Calculated properties

We ran r2SCAN on tetragonal Mg5ZnSn (P4/mmm, No. 123) and found that its energy above the convex hull is 56 meV/atom, its atomisation energy per atom is 1.99 eV atom⁻¹, its density of states at the Fermi level is 0.33 per eV per atom, its band-structure Sommerfeld coefficient γ_band is 5.46 mJ/(mol K²), its crystal density is 3.34 g/cc and its ΔEf with SOC is -0.091 eV atom⁻¹.
We ran PBEsol+DMFT on Hf2TiO (Cc) and found that its γ is 3.656 mJ/(mol K²).
When amorphous arsenic-antimony-selenium (17 at.% As, 13 at.% Sb and 70 at.% Se) is calculated with r2SCAN+rVV10 (remark: a learned potential made the glass), the vibrational entropy at 300 K is 5.23 k_B per atom and the energy of zero-point motion is 24.1 meV/atom.
When hexagonal Sc6Rh5Al7 (P63/mcm, No. 193) is calculated with r2SCAN, the energy above the convex hull is 0.0 meV/atom, the atomisation energy per atom is 5.21 eV atom⁻¹, the density of states at the Fermi level is 0.49 per eV per atom, the band-structure Sommerfeld coefficient γ_band is 20.9 mJ/(mol K²) and the crystal density is 5.40 g/cc.
We ran r2SCAN on tetragonal AgGa14Al (P4/mmm, No. 123) and found that its energy above the convex hull is 135 meV/atom, its atomisation energy per atom is 2.76 eV atom⁻¹, its density of states at the Fermi level is 0.33 per eV per atom, its band-structure Sommerfeld coefficient γ_band is 12.3 mJ/(mol K²) and its crystal density is 6.56 g/cc.
When Nb2Au (Fmmm) is calculated with r2SCAN, the energy above the convex hull is 8 meV/atom, the atomisation energy per atom is 5.59 eV atom⁻¹, the density of states at the Fermi level is 0.65 per eV per atom, the band-structure Sommerfeld coefficient γ_band is 4.62 mJ/(mol K²), the crystal density is 12.04 g/cc and the ΔEf with SOC is -0.182 eV atom⁻¹.
We ran r2SCAN on LaFeSiN (P4/nmm) and found that its energy above the convex hull is 0.0 meV/atom, its atomisation energy per atom is 5.54 eV atom⁻¹, its density of states at the Fermi level is 0.26 per eV per atom, its band-structure Sommerfeld coefficient γ_band is 2.48 mJ/(mol K²) and its crystal density is 6.32 g/cc.
We ran r2SCAN on tetragonal Sc2CoRh5B2 (P4/mbm, No. 127) and found that its energy above the convex hull is 0.0 meV/atom, its atomisation energy per atom is 6.00 eV atom⁻¹, its density of states at the Fermi level is 0.49 per eV per atom, its band-structure Sommerfeld coefficient γ_band is 11.5 mJ/(mol K²) and its crystal density is 8.72 g/cc.
When amorphous Hf29.5Si6.6Al2.7O30.6N30.6 is calculated with r2SCAN+rVV10 (remark: a learned potential made the glass), the vibrational entropy at 300 K is 2.27 k_B per atom and the energy of zero-point motion is 75.9 meV/atom.
We ran r2SCAN on hexagonal Zr6BAs2 (P-62m, No. 189) and found that its energy above the convex hull is 15 meV/atom, its atomisation energy per atom is 6.01 eV atom⁻¹, its density of states at the Fermi level is 0.24 per eV per atom, its band-structure Sommerfeld coefficient γ_band is 5.04 mJ/(mol K²) and its crystal density is 6.96 g/cc.
When triclinic Gd7CoI12 (P1, No. 1) is calculated with r2SCAN+rVV10, the CV at 50 K is 298 J/(mol K), the CV at 100 K is 426 J/(mol K), the CV at 200 K is 478 J/(mol K), the CV at 298 K is 490 J/(mol K), the CV at 600 K is 496 J/(mol K) and the CV at 1000 K is 498 J/(mol K).
When tetragonal MgTi2FeIr2Ga2 (P-4m2, No. 115) is calculated with r2SCAN, the energy above the convex hull is 62 meV/atom, the atomisation energy per atom is 5.05 eV atom⁻¹, the density of states at the Fermi level is 0.46 per eV per atom, the band-structure Sommerfeld coefficient γ_band is 8.64 mJ/(mol K²), the crystal density is 10.08 g/cc and the ΔEf with SOC is -0.587 eV atom⁻¹.
When orthorhombic Fe7Co (Cmmm, No. 65) is calculated with r2SCAN, the energy above the convex hull is 2 meV/atom, the atomisation energy per atom is 4.74 eV atom⁻¹, the density of states at the Fermi level is 0.61 per eV per atom, the band-structure Sommerfeld coefficient γ_band is 11.60 mJ/(mol K²) and the crystal density is 8.05 g/cc.
When ZnSe (F-43m) at ambient pressure is measured, the Grüneisen parameter is 0.75 (high-temperature value, thermal expansion) and the heat capacity is 49 J/(mol K) (polycrystal, CVD). When ZnSe (sphalerite, F-43m) at ambient pressure is measured, the linear thermal expansion coefficient is 7.8 10⁻⁶/K and the linear thermal expansion coefficient is 7.2 10⁻⁶/K. When ZnSe (zincblende, F-43m) at ambient pressure is measured, the linear thermal expansion coefficient is 7.6 10⁻⁶/K. We ran PBEsol on wurtzite ZnSe (P63mc) (at 2 GPa) and found that its softest optical mode frequency at q = 0 (negative if unstable) is 45.78 cm^-1, its isotropically averaged linear thermal expansion coefficient (TEC) at 300 K is 5.393 ppm/°C, its α⊥c(300 K) is 5.531 ppm/°C, its linear thermal expansion coefficient parallel to the c axis at 300 K is 5.117 ppm/°C, its Grüneisen γ(300 K) is 0.664 and its Cp(300 K) is 47.24 J/(mol K).
When Sc3Mg3IrGe2 (P-62m) is calculated with r2SCAN, the energy above the convex hull is 0.0 meV/atom, the atomisation energy per atom is 4.27 eV atom⁻¹, the density of states at the Fermi level is 0.48 per eV per atom, the band-structure Sommerfeld coefficient γ_band is 10.08 mJ/(mol K²), the crystal density is 5.28 g/cc and the ΔEf with SOC is -0.701 eV atom⁻¹.
We ran r2SCAN+U, harmonic on tetragonal Cu2MgO4 (I41/a, No. 88) (element: Mg) and found that its upper limit over lower limit of the lowest-frequency gap in the r2SCAN+U phonon spectrum (set to 1 without a gap) is 1.08, its r2SCAN+U ZPE is 71.2 meV/atom, its S_vib (298 K, r2SCAN+U) is 119.7 J/(mol K), its phonon band centre of Mg (r2SCAN with a Hubbard U correction) is 228 cm^-1, its mean force constant of the magnesium sublattice at the r²SCAN+U level is 82 N/m and its 1D u_rms(Mg) at 0 K (r2SCAN+U) is 0.0585 angstrom.